Calculated properties

Ga₃O₄ in R3̄m
functional: DFT-r2SCAN
volume of the unit cell (hexagonal axes, 21 atoms): 250.5 Å³

rock salt magnesium sulphide
functional: DFT-r2SCAN
volume of the unit cell (8 atoms): 141.3 Å³

SmAgAuGa2 in P4/nmm
functional: rVV10+U
volume of the unit cell: 225.0 Å³
number of formula units Z: 2
volume per atom: 22.50 Å³

AuCuAl2 in P-3m1
functional: EAM (force field)
volume of the unit cell: 72.50 Å³
number of atoms in the cell: 4

CuVO₂ in P6₃/mmc
functional: DFT-r2SCAN
volume of the unit cell (8 atoms): 88.16 Å³

Co₂ZrGe₂ in I4/mmm
functional: DFT-r2SCAN
volume of the unit cell: 143.7 Å³
number of formula units Z: 2
volume per atom: 14.37 Å³

LaZnAl in Imm2
functional: N12
volume of the unit cell (Z = 4): 269.5 Å³

Hf₅Co in P4/mmm
functional: DFT-PBEsol
volume of the unit cell: 115.6 Å³
number of atoms in the cell: 6
volume per atom: 19.27 Å³

Hf₅Ir₃ in P6₃/mcm
functional: DFT-r2SCAN
volume of the unit cell: 300.5 Å³
number of formula units Z: 2

Ga₂Al₂GeO₈ in C2/m
functional: DFT-r2SCAN
volume of the unit cell (26 atoms): 272.1 Å³

potassium triselenide (K₂Se₃) in Cmc2₁
functional: DFT-r2SCAN
volume of the unit cell (Z = 4): 617.8 Å³
volume per atom: 30.89 Å³

BaRhO₆I in P312
functional: DFT-r2SCAN
volume of the unit cell (Z = 1): 137.5 Å³

sylvite (potassium chloride)
functional: DFT-PBE
volume of the unit cell: 259.4 Å³
number of formula units Z: 4

caesium hexafluorotitanate (Cs₂TiF₆) in P3̄m1
functional: PET-OMat-S (machine-learned potential)
volume of the unit cell: 177.7 Å³
number of formula units Z: 1
volume per atom: 19.74 Å³

Be5Se2Te3 in I-4m2
functional: DFT-r2SCAN
volume of the unit cell (20 atoms): 408.8 Å³

Ra₄CoO₆ in R3̄c
functional: DFT-r2SCAN
volume of the unit cell (hexagonal axes, 66 atoms): 1202 Å³

beta-digallium triselenide in Cc
functional: PBE+D3(BJ)
volume of the unit cell: 493.5 Å³
number of formula units Z: 4

Sc₂Co₃Si in R3̄m
functional: DFT-r2SCAN
volume of the unit cell (hexagonal axes): 246.8 Å³
number of atoms in the cell: 18
volume per atom: 13.71 Å³

sphalerite-type cadmium selenide
functional: MACE-MPA-0 (machine-learned potential)
volume of the unit cell: 242.4 Å³
number of formula units Z: 4

InGaSb₂ in Cm
functional: DFT-PBEsol
volume of the unit cell (8 atoms): 253.0 Å³
volume per atom: 31.62 Å³

LaIr₂Al₂ in I4/mmm
functional: r²SCAN+SOC
volume of the unit cell: 190.9 Å³
number of formula units Z: 2

CoNiSi₄ in R3̄m
functional: DFT-PBEsol
volume of the unit cell (hexagonal axes): 455.8 Å³
number of atoms in the cell: 36

ZrTa₃C in Pnma
functional: DFT-r2SCAN
volume of the unit cell (Z = 4): 323.8 Å³
volume per atom: 16.19 Å³

YHfTaO₆ in C2/c
functional: DFT-r2SCAN
volume of the unit cell: 454.3 Å³
number of atoms in the cell: 36
volume per atom: 12.62 Å³